When SSn3Te2 in P-3m1, no. 164 is calculated with MACE-MPA-0 (machine-learned potential), the cell volume V (Z = 1) is 180.1 Å³ and the volume per atom is 30.01 Å³. When gallium(III) chloride in C2/m, no. 12 is calculated with revPBE (remark: it relaxed far from the starting structure), the cell volume V is 876.3 Å³ and the number of atoms in the cell is 16. We ran PET-OMAD-S (machine-learned potential) on C2Ge3Sn5 in I-4m2, no. 119 and found that its cell volume V is 455.3 Å³, its number of formula units Z is 2 and its volume per atom is 22.76 Å³. When Ru5W in P-62m, no. 189 is calculated with MACE-MPA-0 (machine-learned potential), the cell volume V is 86.21 Å³, the number of atoms in the cell is 6 and the volume per atom is 14.37 Å³. We ran r2SCAN+D3(BJ) on ordered In0.5Ga0.5S in R3m, no. 160 and found that its cell volume V (hexagonal axes, 12 atoms) is 286.0 Å³. We ran PBEsol on ordered Al0.25In0.75N in Pm-3m, no. 221 and found that its cell volume V (8 atoms) is 93.17 Å³. We ran PET-OMAD-S (machine-learned potential) on AuPd2Pt in R-3m, no. 166 and found that its cell volume V (hexagonal axes, Z = 3) is 182.5 Å³. We ran r2SCAN on N3NbZr2 in P-6, no. 174 and found that its cell volume V is 75.07 Å³ and its number of formula units Z is 1. We ran PBEsol on γ-titanium aluminide and found that its cell volume V is 31.50 Å³, its number of formula units Z is 1 and its volume per atom is 15.75 Å³. We ran LDA on InSbS2 in P4/mmm and found that its cell volume V (Z = 1) is 90.16 Å³. We ran PET-OMat-S (machine-learned potential) on ordered Ga0.5Al0.5As in P3m1, no. 156 and found that its cell volume V is 94.68 Å³ and its number of atoms in the cell is 4. When Ge2Nb3 in P4/mbm, no. 127 is calculated with r2SCAN+rVV10, the cell volume V (10 atoms) is 166.1 Å³. When Mo3WGe4Si4 in I4mm is calculated with PET-OMat-S (machine-learned potential), the cell volume V is 347.3 Å³ and the number of atoms in the cell is 24. We ran r2SCAN on Br2CNTaTi in Pmm2, no. 25 and found that its cell volume V is 120.3 Å³, its number of formula units Z is 1 and its volume per atom is 20.05 Å³. When ordered Sn1.5Si1.5N4 in Pm, no. 6 is calculated with r2SCAN, the cell volume V (14 atoms) is 185.7 Å³. When cubic perovskite lanthanum gallate is calculated with vdW-DF-cx, the cell volume V (Z = 1) is 58.94 Å³. When GePbPt10 in Pmmm, no. 47 is calculated with PET-MAD-S 1.6 (machine-learned potential), the cell volume V is 191.3 Å³ and the number of formula units Z is 1. We ran PBE on Na4MgMn3As4 in P-42m and found that its cell volume V is 251.0 Å³, its number of atoms in the cell is 12 and its volume per atom is 20.92 Å³. We ran r2SCAN on barium zinc tungstate in R-3m, no. 166 and found that its cell volume V (hexagonal axes) is 839.3 Å³ and its number of formula units Z is 6. We ran PBEsol on Pb3S3Se2Zn2 in Imm2, no. 44 and found that its cell volume V (20 atoms) is 457.5 Å³. When CsCl-type RuTi is calculated with r2SCAN, the cell volume V is 28.84 Å³, the number of atoms in the cell is 2 and the volume per atom is 14.42 Å³. We ran HSE06 on Bi2CoLa4 in I4/mmm, no. 139 and found that its cell volume V (14 atoms) is 446.5 Å³. We ran PBE on FeNb2P3 in R-3c, no. 167 and found that its cell volume V (hexagonal axes) is 541.1 Å³ and its number of formula units Z is 6. We ran r2SCAN on Al2TeS2 in I41md and found that its cell volume V (Z = 4) is 515.4 Å³. When RuSr2 in Fm-3m, no. 225 is calculated with PBEsol, the cell volume V (Z = 4) is 360.6 Å³ and the volume per atom is 30.05 Å³. We ran HISS on AlCu3Ni2 in P3m1, no. 156 (remark: doubtful) and found that its cell volume V is 72.74 Å³ and its number of formula units Z is 1. We ran PBE+D3(BJ)-ATM+SOC on Al2GaSb3 in P3m1, no. 156 and found that its cell volume V (Z = 1) is 174.3 Å³. When ordered Sn0.2Si0.4Ge0.4 in Cm, no. 8 is calculated with HSE12s, the cell volume V (20 atoms) is 474.6 Å³. When RhTa in P2_1/m, no. 11 is calculated with PET-OMat-S (machine-learned potential), the cell volume V (4 atoms) is 64.31 Å³. When Ba2O6RuTi in Fm-3m, no. 225 is calculated with PBEsol, the cell volume V is 500.1 Å³ and the number of formula units Z is 4. We ran r2SCAN on LaMoN3 in Cm, no. 8 and found that its cell volume V (Z = 2) is 137.2 Å³. We ran r2SCAN on fcc aluminum and found that its cell volume V (4 atoms) is 63.77 Å³ and its volume per atom is 15.94 Å³.